DFT results

compound, symmetry, case, functional, result
titanium trialuminide, "I4/mmm, tetragonal", T = 600 K, DFT-r2SCAN, median group velocity of heat-carrying phonons along the direction of highest thermal conductivity 2.6 km s⁻¹; median lifetime of the phonons responsible for heat conduction along the easiest heat-flow direction 4.0 ps
gallium rhodium selenide GaRhSe3, "Pnma, orthorhombic", T = 300 K, r²SCAN+rVV10, median group velocity of heat-carrying phonons along the direction of highest thermal conductivity 1.8 km s⁻¹; median lifetime of the phonons responsible for heat conduction along the easiest heat-flow direction 27 ps
thallium copper hafnium selenide TlCuHfSe3, "Cmcm, orthorhombic", T = 300 K, DFT-r2SCAN, median speed of the phonons responsible for heat conduction along the hardest heat-flow direction 1.3 km s⁻¹; median phonon scattering time for heat-carrying modes in the direction of poorest heat conduction 21 ps
BaSn(BO3)2, R-3, at 300 K, DFT-r2SCAN, median speed of the phonons responsible for heat conduction along the hardest heat-flow direction 1.7 km s⁻¹; median phonon scattering time for heat-carrying modes in the direction of poorest heat conduction 11 ps
MnZrSe4, C2/m, at 600 K, r²SCAN+rVV10, median speed of the phonons responsible for heat conduction along the hardest heat-flow direction 1.2 km s⁻¹; median phonon scattering time for heat-carrying modes in the direction of poorest heat conduction 19 ps
Ti5Al2C3, R-3m, at 600 K, DFT-r2SCAN, median group velocity of heat-carrying phonons along the direction of highest thermal conductivity 2.7 km s⁻¹; median lifetime of the phonons responsible for heat conduction along the easiest heat-flow direction 5.1 ps
I-copper tungsten selenide, -, T = 600 K, r²SCAN+rVV10, median speed of the phonons responsible for heat conduction along the hardest heat-flow direction 1.1 km s⁻¹; median phonon scattering time for heat-carrying modes in the direction of poorest heat conduction 22 ps
TaOF3, Cmcm, at 300 K, r²SCAN+rVV10, median speed of the phonons responsible for heat conduction along the hardest heat-flow direction 1.4 km s⁻¹; median phonon scattering time for heat-carrying modes in the direction of poorest heat conduction 5.7 ps
silver zinc iridium fluoride AgZnIrF6, "P-31c, trigonal", T = 300 K, DFT-r2SCAN, median speed of the phonons responsible for heat conduction along the hardest heat-flow direction 1.2 km s⁻¹; median phonon scattering time for heat-carrying modes in the direction of poorest heat conduction 6.3 ps
lanthanum pentaphosphate, "P2_1/c, monoclinic", T = 300 K, DFT-r2SCAN, median group velocity of heat-carrying phonons along the direction of highest thermal conductivity 2.2 km s⁻¹
magnesium telluride, "R-3m, rhombohedral", T = 300 K, r²SCAN+rVV10, median speed of the phonons responsible for heat conduction along the hardest heat-flow direction 0.81 km s⁻¹; median phonon scattering time for heat-carrying modes in the direction of poorest heat conduction 47 ps
strontium titanate, "P2_1/m, monoclinic", T = 600 K, DFT-r2SCAN, median speed of the phonons responsible for heat conduction along the hardest heat-flow direction 2.4 km s⁻¹; median phonon scattering time for heat-carrying modes in the direction of poorest heat conduction 6.2 ps
AgInO8Se2, "C2/m, monoclinic", T = 300 K, DFT-r2SCAN, median speed of the phonons responsible for heat conduction along the hardest heat-flow direction 0.91 km s⁻¹; median phonon scattering time for heat-carrying modes in the direction of poorest heat conduction 1.7 ps
ordered In0.5Ga0.5Se0.5S0.5, "P-3m1, trigonal", T = 300 K, r²SCAN+rVV10, median group velocity of heat-carrying phonons along the direction of highest thermal conductivity 1.6 km s⁻¹; median lifetime of the phonons responsible for heat conduction along the easiest heat-flow direction 35 ps
edgarbaileyite (Hg6O7Si2), -, T = 300 K, DFT-r2SCAN, median speed of the phonons responsible for heat conduction along the hardest heat-flow direction 0.91 km s⁻¹; median phonon scattering time for heat-carrying modes in the direction of poorest heat conduction 9.7 ps
Sc4OsCl4, C2/c, at 300 K, DFT-r2SCAN, median speed of the phonons responsible for heat conduction along the hardest heat-flow direction 1.8 km s⁻¹; median phonon scattering time for heat-carrying modes in the direction of poorest heat conduction 11 ps
strontium tungsten nitride SrWN3, "P1, triclinic", T = 300 K, DFT-r2SCAN, median group velocity of heat-carrying phonons along the direction of highest thermal conductivity 1.9 km s⁻¹; median lifetime of the phonons responsible for heat conduction along the easiest heat-flow direction 9.5 ps
B4CaF2O6, "P-1, triclinic", T = 300 K, DFT-r2SCAN, median speed of the phonons responsible for heat conduction along the hardest heat-flow direction 1.7 km s⁻¹
VO(AsO4), P21/c, at 300 K, r²SCAN+rVV10, median speed of the phonons responsible for heat conduction along the hardest heat-flow direction 2.0 km s⁻¹; median phonon scattering time for heat-carrying modes in the direction of poorest heat conduction 14 ps
barium gadolinium telluride BaGd2Te4, "Pnma, orthorhombic", T = 600 K, r²SCAN+rVV10, median group velocity of heat-carrying phonons along the direction of highest thermal conductivity 1.1 km s⁻¹; median lifetime of the phonons responsible for heat conduction along the easiest heat-flow direction 5.6 ps
cesium cobalt sulfide Cs2Co3S4, "Ibam, orthorhombic", T = 300 K, DFT-r2SCAN, median group velocity of heat-carrying phonons along the direction of highest thermal conductivity 1.4 km s⁻¹; median lifetime of the phonons responsible for heat conduction along the easiest heat-flow direction 7.0 ps
SeSnTe, "C2/m, monoclinic", T = 300 K, r²SCAN+rVV10, median group velocity of heat-carrying phonons along the direction of highest thermal conductivity 1.6 km s⁻¹; median lifetime of the phonons responsible for heat conduction along the easiest heat-flow direction 8.2 ps
CrMoSe2S2, P-6m2, at 600 K, r²SCAN+rVV10, median speed of the phonons responsible for heat conduction along the hardest heat-flow direction 1.4 km s⁻¹; median phonon scattering time for heat-carrying modes in the direction of poorest heat conduction 39 ps
molybdenum sulfide selenide, "P-6m2, hexagonal", T = 300 K, r²SCAN+rVV10, median group velocity of heat-carrying phonons along the direction of highest thermal conductivity 2.9 km s⁻¹; median lifetime of the phonons responsible for heat conduction along the easiest heat-flow direction 32 ps